| Crystal | Space group | System | Method | Result |
|---|---|---|---|---|
| dilithium oxide (Li2O) | Fm-3m, cubic | (110) facet, terminated by a half layer of Li2O, with Li2O beneath | r2SCAN | vertical relaxation of surface lithium (negative towards the centre of the slab) -0.04 Å; vertical relaxation of surface oxygen (negative towards the centre of the slab) -0.12 Å |
| TaRhP | Pnma | (001) surface, ending in Rh over P | r2SCAN | vertical relaxation of surface rhodium (negative towards the centre of the slab) -0.18 Å |
| SnRuPr | Pnma, orthorhombic | (101) facet, Pr-terminated, with Sn, Pr and Ru beneath | r2SCAN | vertical relaxation of surface praseodymium (negative towards the centre of the slab) -0.12 Å |
| β-Cu2V2O7 | C2/c | (11-1) surface, ending in CuO3 over CuO | r2SCAN | vertical relaxation of surface copper (negative towards the centre of the slab) -0.10 Å |
| Fe3Sc2Si5 | P4/mnc, tetragonal | (101) facet, ScSi-terminated, with Si beneath | r2SCAN | vertical relaxation of surface silicon (negative towards the centre of the slab) -0.02 Å; vertical relaxation of surface scandium (negative towards the centre of the slab) -0.21 Å |
| NiCoSi | Pnma, orthorhombic | (100) facet, Co-terminated, with Ni beneath | r2SCAN | vertical relaxation of surface cobalt (negative towards the centre of the slab) -0.22 Å |
| enargite Cu3AsS4 | - | (010) facet, Cu2S2-terminated, with CuAsS2 beneath | r2SCAN | vertical relaxation of surface copper (negative towards the centre of the slab) -0.56 Å; vertical relaxation of surface sulfur (negative towards the centre of the slab) 0.04 Å |
| tungsten sulfide selenide (WSeS) | P-3m1, trigonal | (0001) facet, S-terminated, with W, S and Se beneath | r²SCAN+rVV10 | vertical relaxation of surface sulfur (negative towards the centre of the slab) 0.00 Å |